Computed values

Q: What does r²SCAN give for the Sc₂Pt(102) surface (Pnma, no. 62)?
A: The E_surf is 1.43 J/m2.

Task: estimate the r²SCAN result for LaCuO₃ (Ama2, no. 40) (calculated at 600 K).
Answer: median free path of the heat carriers 34 nm, median phonon group velocity (heat-carrying modes) 2.8 km s⁻¹ and median lifetime of heat-carrying phonons 10 ps

Q: What does r²SCAN+U give for Mn₃(PO₄)₂ (P-1, no. 2)?
A: The calculated smallest direct gap is 3.62 eV.

Q: What does r²SCAN give for La₂Pd₃AuGe₄ (P-4m2, no. 115)?
A: The avg. Bader vol. (La) is 21.8 Å3, the avg. Bader vol. (Pd) is 20.2 Å3, the avg. Bader vol. (Au) is 22.6 Å3 and the avg. Bader vol. (Ge) is 17.8 Å3.

Task: estimate the GGA-PBEsol result for RhCo4Ga5 (P4/mmm).
Answer: electronic DOS in a window of about ±0.2 eV centered on the Fermi energy 0.549 states/eV per atom, Voigt–Reuss–Hill shear modulus 72.30 GPa, E_Hill 193.8 GPa, C11 246.6 GPa, C12 189.2 GPa and C13 169.4 GPa

Task: estimate the r²SCAN with HSE06 band edges result for substitutional Li on the Hg site in Hg₂ZnS₃ (Cmc2₁, no. 36) (at the allowed chemical potentials that minimize its formation energy).
Answer: defect formation energy at the valence band maximum (q = +1) 0.95 eV, defect formation energy at the valence band maximum (q = 0) 0.83 eV and defect formation energy at the valence band maximum (q = -1) 0.87 eV

Q: What does r²SCAN give for a self-localized hole in BaY₂Si₂O₇F₂ (P-1, no. 2)?
A: The self-trapping energy is 0.94 eV, the level energy relative to the VBM (E − E_VBM) is 2.25 eV, the lattice distortion energy is 1.31 eV and the activation energy for hopping is 0.35 eV.

Q: What does r²SCAN+rVV10 with HSE06 band edges give for R-3 CaPdF6(11-20) on P4/nmm PrOCl(001) (remark: 4f levels left out)?
A: The barrier height for holes going from the film to the substrate is -2.51 eV and the barrier height for electrons going from the substrate to the film is -3.97 eV.

Q: What does HSE give for Mg3HgTe4 (P-43m) (at 2 GPa)?
A: The lowest q = 0 optical phonon frequency ν_opt (minus sign if imaginary) is 29.93 cm^-1.

Q: What does r²SCAN give for Pt₇Cu (Fm-3m, no. 225)?
A: The bare intraband plasma frequency ħω_p is 7.37 eV, the plasmonic quality factor −ε1/ε2 at 633 nm is 1.1, the opaque-surface solar absorptance α_sol is 20 %, the visible transmittance T_vis at a film thickness of 10 nm is 19 % and the average interband ε₂ between 800 and 2500 nm is 49.

Task: estimate the HSE result for CaZnO₂ (P3₁21, no. 152).
Answer: calculated smallest direct gap 4.05 eV and calculated electronic band gap Eg with SOC included 4.03 eV

Q: What does GGA-PBEsol give for Ca₂MgS₃ (P-3m1, no. 164)?
A: The orientationally averaged effective hole mass (harmonic average) is 0.502 m_0, the Voigt–Reuss–Hill shear modulus is 42.50 GPa, the E_Hill is 105.1 GPa, the C11 is 119.1 GPa and the C12 is 38.43 GPa.

Task: estimate the r²SCAN result for BaNiP (Cmce).
Answer: opaque-surface solar absorptance α_sol 55 %, visible transmittance T_vis at a film thickness of 10 nm 45 %, width of the energy range where the principal components of Re ε differ in sign 0.00 eV and average interband ε₂ between 800 and 2500 nm 23

Task: estimate the r²SCAN+SOC result for n-type carriers in Cu₂MgSnSe₄ (P-42m, no. 111) (remark: The undoped crystal's own electrons and holes change the coefficient by 10 μV/K or more up to 10¹⁹ per cm³ at 300 K, up to 10²⁰ at 600 K and up to 10²⁰ at 900 K, and the second set's often at heavier doping and lower temperature too. Those values, of which some even have their sign reversed, hang on the overlap, and on giving electrons and holes the same relaxation time. r2SCAN can close a real gap. HSE06 gives these bands a gap of 0.40 eV).
Answer: thermoelectric power at 300 K and a carrier density of 1e+18 cm⁻³ 6 uV/K, thermoelectric power at 300 K and a carrier density of 1e+19 cm⁻³ -2 uV/K and thermoelectric power at 300 K and a carrier density of 1e+20 cm⁻³ -41 uV/K

Task: estimate the r²SCAN result for a chemically disordered alloy of Hf₀.₂₃₃Zr₀.₇₆₇C (Fm-3m, no. 225).
Answer: enthalpy of mixing 2.3 meV atom⁻¹, enthalpic interaction parameter 0.026 eV per shared site, crystal density 7.93 g/cm³ and volume expansion relative to Vegard's rule 0.0 %

Task: estimate the HSE06+SOC result for holes in the valence band of TiNb₂O₇ (Cm, no. 8) (remark: The holes are so heavy that they may hop rather than move in bands, which the calculation assumes).
Answer: thermoelectric power at 300 K and a carrier density of 1e+18 cm⁻³ 780 uV/K, thermoelectric power at 300 K and a carrier density of 1e+19 cm⁻³ 582 uV/K, thermoelectric power at 300 K and a carrier density of 1e+20 cm⁻³ 382 uV/K and thermoelectric power at 300 K and a carrier density of 1e+21 cm⁻³ 170 uV/K